HfMoSe3Te (#156) by PBE+D3(BJ) => unit cell volume 135.4 Å³, number of atoms in the cell 6